First-principles data

HSE06 + spin-orbit coupling gives the GaAs0.125P0.875/AlAs0.125P0.875 heterojunction, strained to AlP (001) a ΔE_c (AlAs0.125P0.875 relative to GaAs0.125P0.875) of -0.601 eV, a ΔE_v (GaAs0.125P0.875 relative to AlAs0.125P0.875) of 0.580 eV, a computed bandgap of GaAs0.125P0.875 of 2.147 eV and a computed bandgap of AlAs0.125P0.875 of 2.126 eV.
r2SCAN + spin-orbit coupling predicts that silver metagermanate (Cmc21) (remark: The undoped crystal's own electrons and holes change the coefficient by 10 μV/K or more up to 10¹⁸ per cm³ at 300 K, up to 10²⁰ at 600 K and up to 10²⁰ at 900 K, and the second set's often at heavier doping and lower temperature too. Those values, of which some even have their sign reversed, hang on the gap, and on giving electrons and holes the same relaxation time. r2SCAN usually makes a gap too narrow. HSE06 gives these bands a gap of 1.18 eV) has a Seebeck coefficient along c at zero doping and T = 300 K of -367 μV/K, a Seebeck coefficient along c at zero doping and T = 600 K of -209 μV/K and a Seebeck coefficient along c at zero doping and T = 900 K of -158 μV/K.